First-principles data

[r2SCAN] tetragonal Cd4SSe2Te (space group P-4m2): conventional cell volume = 235.3 Å³, number of formula units Z = 1
[PET-OMat-S (machine-learned potential)] CsCl-type GdZn: conventional cell volume = 47.06 Å³, number of atoms in the cell = 2
[r²SCAN+D3(BJ)] TaMoS2Se2 (space group P-6m2): conventional cell volume = 119.5 Å³, number of formula units Z = 1
[r²SCAN+rVV10] triclinic C16H8F8I4S2 (space group P-1): conventional cell volume = 541.9 Å³, number of atoms in the cell = 38
[r²SCAN+D3(BJ)] triclinic CH3F2NOS (space group P-1): conventional cell volume (Z = 2) = 199.4 Å³
[rVV10] NS2O (space group P-1): conventional cell volume = 292.2 Å³, number of atoms in the cell = 16, volume per atom = 18.27 Å³
[r2SCAN] Na2Cm2Ti3O10 (space group I4/mmm): conventional cell volume (34 atoms) = 413.8 Å³, volume per atom = 12.17 Å³
[PET-OMAD-S (machine-learned potential)] orthorhombic CaRhZn (space group Pnma): conventional cell volume = 222.9 Å³, number of atoms in the cell = 12
[PBEsol] Cd8SeTe7 (space group P-42m): conventional cell volume = 533.6 Å³, number of formula units Z = 1, volume per atom = 33.35 Å³
[PET-MAD-S 1.6 (machine-learned potential)] rhombohedral In2PBi (space group R3m): conventional cell volume (hexagonal axes) = 379.4 Å³, number of formula units Z = 3, volume per atom = 31.61 Å³
[PBEsol] orthorhombic ditungsten nitride (space group Pmmn): conventional cell volume (6 atoms) = 71.53 Å³
[r²SCAN+U] orthorhombic Tl2Mn3F8 (space group Cmmm): conventional cell volume (Z = 2) = 389.5 Å³, volume per atom = 14.98 Å³
[HSE06] cubic Hg4PoTe3 (space group Pm-3m): conventional cell volume (8 atoms) = 228.8 Å³, volume per atom = 28.60 Å³
[MACE-MPA-0 (machine-learned potential)] orthorhombic Gd2Ni8SiGe (space group Immm): conventional cell volume = 337.2 Å³, number of formula units Z = 2
[r2SCAN] tetragonal Hf5WZn2 (space group I4/mmm): conventional cell volume = 306.1 Å³, number of atoms in the cell = 16
[r2SCAN] tetragonal Y4Ag3Zn (space group P4/mmm): conventional cell volume (Z = 1) = 187.9 Å³
[PBEsol] orthorhombic GaInSbAs (space group Pmm2): conventional cell volume = 113.4 Å³, number of atoms in the cell = 4
[r²SCAN+rVV10] orthorhombic RbLiGd2S4 (space group Cmcm): conventional cell volume = 774.1 Å³, number of atoms in the cell = 32
[PBEsol] Fe2CoMn2 (space group I4mm): conventional cell volume (Z = 2) = 109.1 Å³, volume per atom = 10.91 Å³
[r²SCAN+rVV10] triclinic C22H28K2O14 (space group P-1): conventional cell volume (Z = 1) = 621.1 Å³, volume per atom = 9.410 Å³
[r2SCAN] tetragonal GaSn2As (space group I-42d): conventional cell volume = 466.2 Å³, number of formula units Z = 4, volume per atom = 29.14 Å³
[rigid-ion Morse (force field)] Sn2SiGeO8 (space group Immm): conventional cell volume = 248.7 Å³, number of atoms in the cell = 24
[r2SCAN] YBiO3 (space group R3c): conventional cell volume (hexagonal axes) = 477.0 Å³, number of formula units Z = 6
[PBEsol] hexagonal ordered Hf0.5Zr0.5N (space group P63/mmc): conventional cell volume (8 atoms) = 92.70 Å³, volume per atom = 11.59 Å³
[PET-OMAD-S (machine-learned potential)] cubic indium(I) iodide (space group Fm-3m): conventional cell volume = 311.6 Å³, number of atoms in the cell = 8
[r2SCAN] orthorhombic Ca3Al5 (space group Cmcm): conventional cell volume = 768.0 Å³, number of formula units Z = 4
[HSE12+SOC] trigonal Ga5AlP4As2 (space group P3m1): conventional cell volume = 256.9 Å³, number of formula units Z = 1
[PBE] MgMn2F6 (space group C2/m): conventional cell volume = 461.5 Å³, number of formula units Z = 4, volume per atom = 12.82 Å³
[PET-MAD-S 1.6 (machine-learned potential)] cubic calcium fluoride (space group Fm-3m): conventional cell volume = 162.0 Å³, number of atoms in the cell = 12, volume per atom = 13.50 Å³
[r2SCAN] magnesium phosphate-III: conventional cell volume (52 atoms) = 564.7 Å³
[PBE] tetragonal Sr2ScO4 (space group I4/mmm): conventional cell volume (Z = 2) = 214.6 Å³, volume per atom = 15.33 Å³
[PBEsol] rhombohedral Ca2MgAl3 (space group R-3m): conventional cell volume (hexagonal axes, Z = 3) = 401.0 Å³